Calculated properties

Formula	Space group	observed	Method	Result
Al<sub>3</sub>GaMn	No. 74	-	DFT (r2SCAN)	elastic shear modulus 50.5 GPa; Young's modulus E 126 GPa; Poisson's ratio 0.25; crystallographic density D<sub>x</sub> 4.33 g cm⁻³; modulus of hydrostatic compression 84.2 GPa; universal anisotropy index A^U 1.6
Pd<sub>2</sub>CoFeAs<sub>2</sub>	No. 115	-	DFT (r2SCAN)	elastic shear modulus 30 GPa; Young's modulus E 84 GPa
SrCl<sub>2</sub>·2H<sub>2</sub>O	No. 15	density = 2.67 g/cm³	r²SCAN+rVV10	elastic shear modulus 12.9 GPa; Young's modulus E 34.3 GPa; Poisson's ratio 0.33; crystallographic density D<sub>x</sub> 2.75 g cm⁻³; modulus of hydrostatic compression 31.7 GPa; universal anisotropy index A^U 2.1
Be<sub>3</sub>Rh<sub>4</sub>Ti	No. 123	-	DFT (r2SCAN)	elastic shear modulus 104 GPa; Young's modulus E 271 GPa
GaBaF<sub>5</sub>	No. 19	-	DFT (r2SCAN)	elastic shear modulus 26.1 GPa; Young's modulus E 66.0 GPa; Poisson's ratio 0.26; crystallographic density D<sub>x</sub> 5.14 g cm⁻³; modulus of hydrostatic compression 43.5 GPa; universal anisotropy index A^U 1.2
LiMnVF7	Cc	-	r²SCAN+U	elastic shear modulus 19 GPa; Young's modulus E 49 GPa
La2InTe	P4/mmm	-	DFT (r2SCAN)	elastic shear modulus 24 GPa; Young's modulus E 62 GPa
LiPdH3	Pm-3m	-	DFT (r2SCAN)	elastic shear modulus 42 GPa; Young's modulus E 109 GPa
MgRbBO<sub>3</sub>	No. 198	-	DFT (r2SCAN)	elastic shear modulus 27 GPa; Young's modulus E 71 GPa
ScAgSe<sub>2</sub>	No. 113	ScAgSe2 (orthorhombic, AgErSe2 type, P212121): density = 5.33 g/cm³ (X-ray density)	DFT (r2SCAN)	elastic shear modulus 29.7 GPa; Young's modulus E 77.5 GPa; Poisson's ratio 0.30; crystallographic density D<sub>x</sub> 5.88 g cm⁻³; modulus of hydrostatic compression 65.5 GPa; universal anisotropy index A^U 0.30
TaCo<sub>2</sub>SbO<sub>6</sub>	No. 4	-	r²SCAN+U+rVV10	elastic shear modulus 49 GPa; Young's modulus E 133 GPa
Rh<sub>2</sub>SrSiP	No. 107	-	DFT (r2SCAN)	elastic shear modulus 59.1 GPa; Young's modulus E 141 GPa; Poisson's ratio 0.19; crystallographic density D<sub>x</sub> 6.68 g cm⁻³; modulus of hydrostatic compression 56.3 GPa; universal anisotropy index A^U 3.2
Pr<sub>8</sub>B<sub>7</sub>Cl<sub>7</sub>	No. 2	-	DFT (r2SCAN)	elastic shear modulus 35.4 GPa; Young's modulus E 87.2 GPa; Poisson's ratio 0.23; crystallographic density D<sub>x</sub> 5.26 g cm⁻³; modulus of hydrostatic compression 53.1 GPa; universal anisotropy index A^U 0.43
S$_3$SrTe	Pna2$_1$	-	r²SCAN+rVV10	elastic shear modulus 14.2 GPa; Young's modulus E 37.2 GPa; Poisson's ratio 0.31; crystallographic density D<sub>x</sub> 3.88 g cm⁻³; modulus of hydrostatic compression 31.7 GPa; universal anisotropy index A^U 0.60
Nb2Ir2InSb	I-42d	-	DFT (r2SCAN)	elastic shear modulus 74.6 GPa; Young's modulus E 197 GPa; Poisson's ratio 0.32; crystallographic density D<sub>x</sub> 11.2 g cm⁻³; modulus of hydrostatic compression 184 GPa; universal anisotropy index A^U 0.02
Ru<sub>2</sub>TaCa	No. 123	-	DFT (r2SCAN)	elastic shear modulus 73.0 GPa; Young's modulus E 186 GPa; Poisson's ratio 0.28; crystallographic density D<sub>x</sub> 10 g cm⁻³; modulus of hydrostatic compression 134 GPa; universal anisotropy index A^U 0.33